| compound | symmetry | functional | cell volume [Å³] | number of formula units Z |
|---|---|---|---|---|
| KLi₂Pd₂ | P4/nmm, #129 | r²SCAN | 464.6 | 4 |